1. Ga5N2As3 (Imm2): r²SCAN lowest q = 0 optical phonon frequency ν_opt (minus sign if imaginary) 68.49 1/cm